BEEF-vdW gives orthorhombic Al3Nb2Pt3 in Pmmn, #59 a volume of the unit cell (Z = 2) of 256.7 Å³ and a volume per atom of 16.05 Å³. r²SCAN predicts that cubic Au4O4STe in P2_13, #198 has a volume of the unit cell (Z = 4) of 666.8 Å³. MACE-MPA-0 (machine-learned potential) gives RbCuMnTe2 in I-4m2 a volume of the unit cell of 298.1 Å³ and a number of atoms in the cell of 10. GGA-PBEsol predicts that Be2SnSiSb3As in P1 has a volume of the unit cell of 195.6 Å³, a number of formula units Z of 1 and a volume per atom of 24.45 Å³. r²SCAN gives triclinic As12Ge8IrP4Zn7 in P1, #1 a volume of the unit cell of 699.2 Å³ and a number of formula units Z of 1. r²SCAN predicts that cubic Co6Sc3Si2 in Im-3m, #229 has a volume of the unit cell (Z = 4) of 601.9 Å³. r²SCAN predicts that monoclinic GePb4Sn3 in P2, #3 has a volume of the unit cell of 294.7 Å³ and a number of formula units Z of 1. PET-OMat-S (machine-learned potential) gives rhombohedral As3Sn4 in R-3m, #166 a volume of the unit cell (hexagonal axes, 21 atoms) of 551.5 Å³. r²SCAN gives CoPd2 in P-3m1 a volume of the unit cell (3 atoms) of 41.55 Å³. GGA-PBEsol predicts that rhombohedral Al2AsP in R3m, #160 has a volume of the unit cell (hexagonal axes) of 259.9 Å³, a number of atoms in the cell of 12 and a volume per atom of 21.66 Å³. GGA-PBEsol predicts that tetragonal NbO8VY2 in I-4m2, #119 has a volume of the unit cell of 330.2 Å³, a number of atoms in the cell of 24 and a volume per atom of 13.76 Å³. r²SCAN gives monoclinic NiYZn11 in C2/m, #12 a volume of the unit cell (26 atoms) of 382.7 Å³. r²SCAN predicts that tetragonal O4PtV in I4_1md, #109 has a volume of the unit cell (Z = 4) of 248.2 Å³. BEEF-vdW predicts that orthorhombic molybdenum tribromide in Pmmn, #59 has a volume of the unit cell (16 atoms) of 528.2 Å³. r²SCAN predicts that monoclinic Cs2F6KNa3 in C2, #5 has a volume of the unit cell (Z = 2) of 447.9 Å³. HSEsol predicts that InCl3 in C2/m has a volume of the unit cell (Z = 4) of 458.6 Å³ and a volume per atom of 28.66 Å³. r²SCANh gives alpha-cadmium sulfate a volume of the unit cell (12 atoms) of 146.0 Å³. GGA-PBEsol predicts that tetragonal AgCuGeHgSe4 in I-4, #82 has a volume of the unit cell of 387.5 Å³, a number of atoms in the cell of 16 and a volume per atom of 24.22 Å³. GGA-PBEsol gives orthorhombic tin nitride in Pnma, #62 a volume of the unit cell of 355.7 Å³ and a number of atoms in the cell of 28. LDA gives InGaSe2 in R3m a volume of the unit cell (hexagonal axes, 12 atoms) of 310.9 Å³ and a volume per atom of 25.90 Å³. r²SCAN+rVV10 predicts that NaNi3Be2Sb2 in R-3m has a volume of the unit cell (hexagonal axes) of 374.4 Å³ and a number of formula units Z of 3. HSE predicts that monoclinic C3Ti2W in Cm, #8 has a volume of the unit cell of 126.3 Å³, a number of atoms in the cell of 12 and a volume per atom of 10.52 Å³. GGA-PBEsol gives rhombohedral As4Bi3SbSc4Y4 in R3m, #160 a volume of the unit cell (hexagonal axes, Z = 3) of 1180 Å³. r²SCAN predicts that cubic cesium borohydride in F-43m, #216 has a volume of the unit cell of 392.7 Å³, a number of atoms in the cell of 24 and a volume per atom of 16.36 Å³. r²SCAN predicts that rhombohedral Hg2Mg2S5Sn in R3m, #160 has a volume of the unit cell (hexagonal axes, Z = 3) of 611.1 Å³ and a volume per atom of 20.37 Å³. PET-OMAD-S (machine-learned potential) gives orthorhombic Cd5Se4SnTe2 in Pmm2, #25 a volume of the unit cell of 298.1 Å³ and a number of formula units Z of 1. HSE predicts that trigonal AgAuCu3In in P3m1, #156 has a volume of the unit cell of 92.08 Å³, a number of formula units Z of 1 and a volume per atom of 15.35 Å³. r²SCAN gives monoclinic Bi2CaO4 in C2/m, #12 a volume of the unit cell of 242.5 Å³ and a number of atoms in the cell of 14. r²SCAN predicts that cubic ErTl3 in Pm-3m, #221 has a volume of the unit cell (Z = 1) of 104.0 Å³. LDA predicts that rhombohedral Co4Sn in R-3m, #166 has a volume of the unit cell (hexagonal axes) of 186.7 Å³ and a number of atoms in the cell of 15. GGA-PBE gives orthorhombic Mg2N5U2 in Cmmm, #65 a volume of the unit cell of 277.0 Å³ and a number of atoms in the cell of 18. revTPSS gives tetragonal AlCo2Ni in P4/mmm, #123 a volume of the unit cell (4 atoms) of 44.12 Å³ and a volume per atom of 11.03 Å³.